Calculated properties

monoclinic Sc6CSe5 (space group C2/m, #12)
functional: DFT (r2SCAN)
formation energy per atom: -1.7 eV atom⁻¹

hexagonal zirconium copper arsenide Zr2CuAs2 (space group P63/mmc, #194)
functional: DFT (r2SCAN)
formation energy per atom: -0.9 eV atom⁻¹

hexagonal Th-Ir-Ga compound ThIrGa (space group P-62m, #189)
functional: DFT (r2SCAN)
formation energy per atom: -1.0 eV atom⁻¹

orthorhombic yttrium iron boride Y2Fe5B4 (space group Fmmm, #69)
functional: DFT (r2SCAN)
formation energy per atom: -0.3 eV atom⁻¹